Within DFT-r2SCAN, PdBaO2 (P4/mmm) is found to have a colour CIELAB (L*) of 46, a colour CIELAB (a*) of -2, a colour CIELAB (b*) of -10 and a colour CIELAB (C*) of 10.
Within DFT-r2SCAN, Y6PS5 (C2/m) is found to have a colour CIELAB (L*) of 83, a colour CIELAB (a*) of 0.00, a colour CIELAB (b*) of 75 and a colour CIELAB (C*) of 75.
Within DFT-r2SCAN, Mo6SnS8 (R-3) is found to have a colour CIELAB (L*) of 71, a colour CIELAB (a*) of 1, a colour CIELAB (b*) of -1 and a colour CIELAB (C*) of 1.
Within DFT-r2SCAN, Fe2Al (C2/m) is found to have a colour CIELAB (L*) of 77, a colour CIELAB (a*) of 2, a colour CIELAB (b*) of 4 and a colour CIELAB (C*) of 4.
YCuGa2 (Cmmm) was studied in DFT-r2SCAN, where its colour CIELAB (L*) equals 72, its colour CIELAB (a*) equals 5, its colour CIELAB (b*) equals 3 and its colour CIELAB (C*) equals 6.
SrLa4Te5 (I4/mmm) was studied in r²SCAN+rVV10, where its colour CIELAB (L*) equals 45, its colour CIELAB (a*) equals 18, its colour CIELAB (b*) equals 1 and its colour CIELAB (C*) equals 18.
Within r²SCAN+rVV10, Y5Sb4S (I4/m) is found to have a colour CIELAB (L*) of 67, a colour CIELAB (a*) of -1, a colour CIELAB (b*) of 0.00 and a colour CIELAB (C*) of 1.
Within DFT-r2SCAN, Pd3BiO6 (Cmmm) is found to have a colour CIELAB (L*) of 67, a colour CIELAB (a*) of -3, a colour CIELAB (b*) of 1 and a colour CIELAB (C*) of 3.
Al3Zn2Ag (Cmc2_1) was studied in DFT-r2SCAN, where its colour CIELAB (L*) equals 89, its colour CIELAB (a*) equals -1, its colour CIELAB (b*) equals -3 and its colour CIELAB (C*) equals 3.
SnIn8Mg2 (P4/mmm) was studied in DFT-r2SCAN, where its colour CIELAB (L*) equals 95, its colour CIELAB (a*) equals -1, its colour CIELAB (b*) equals 0.00 and its colour CIELAB (C*) equals 1.
Within DFT-r2SCAN, Al2Ir2Mg (P4/mbm) is found to have a colour CIELAB (L*) of 78, a colour CIELAB (a*) of -2, a colour CIELAB (b*) of 1 and a colour CIELAB (C*) of 2.
Ni2La2GeSi (P4mm) was studied in DFT-r2SCAN, where its colour CIELAB (L*) equals 74, its colour CIELAB (a*) equals 1, its colour CIELAB (b*) equals 5 and its colour CIELAB (C*) equals 5.
Within DFT-r2SCAN, RhV5Ge2 (P-4m2) is found to have a colour CIELAB (L*) of 83, a colour CIELAB (a*) of 0.00, a colour CIELAB (b*) of 3 and a colour CIELAB (C*) of 3.
Al10Ag2La (Fmmm) was studied in DFT-r2SCAN, where its colour CIELAB (L*) equals 90, its colour CIELAB (a*) equals 1, its colour CIELAB (b*) equals 2 and its colour CIELAB (C*) equals 2.
WV (Imma) was studied in DFT-r2SCAN, where its colour CIELAB (L*) equals 79, its colour CIELAB (a*) equals 2, its colour CIELAB (b*) equals -1 and its colour CIELAB (C*) equals 2.
Within DFT-r2SCAN, Sn4Cu4Zr3 (I-42m) is found to have a colour CIELAB (L*) of 74, a colour CIELAB (a*) of 3, a colour CIELAB (b*) of 2 and a colour CIELAB (C*) of 4.
Al2Ni4HfLa (P-6m2) was studied in DFT-r2SCAN, where its colour CIELAB (L*) equals 77, its colour CIELAB (a*) equals -1, its colour CIELAB (b*) equals 5 and its colour CIELAB (C*) equals 5.
In3Pd2Ca3 (P-62m) was studied in DFT-r2SCAN, where its colour CIELAB (L*) equals 82, its colour CIELAB (a*) equals 0.00, its colour CIELAB (b*) equals 2 and its colour CIELAB (C*) equals 2.
Within DFT-r2SCAN, Ca2Pt4GaSi3 (P-4m2) is found to have a colour CIELAB (L*) of 82, a colour CIELAB (a*) of -2, a colour CIELAB (b*) of 10 and a colour CIELAB (C*) of 10.
Mn3CrTa4 (P4/mmm) was studied in DFT-r2SCAN, where its colour CIELAB (L*) equals 80, its colour CIELAB (a*) equals 0.00, its colour CIELAB (b*) equals -2 and its colour CIELAB (C*) equals 2.
BiAg4Sb (F-43m) was studied in DFT-r2SCAN, where its colour CIELAB (L*) equals 85, its colour CIELAB (a*) equals -2, its colour CIELAB (b*) equals 7 and its colour CIELAB (C*) equals 7.
Within DFT-r2SCAN, FeMnV2 (P4/mmm) is found to have a colour CIELAB (L*) of 76, a colour CIELAB (a*) of -1, a colour CIELAB (b*) of 0.00 and a colour CIELAB (C*) of 1.
Within DFT-r2SCAN, Rb2NaCdF6 (Fm-3m) is found to have a colour CIELAB (L*) of 52, a colour CIELAB (a*) of -18, a colour CIELAB (b*) of -7 and a colour CIELAB (C*) of 20.
Within DFT-r2SCAN, Ba2Pd4GaGe3 (P-4m2) is found to have a colour CIELAB (L*) of 84, a colour CIELAB (a*) of -6, a colour CIELAB (b*) of 19 and a colour CIELAB (C*) of 20.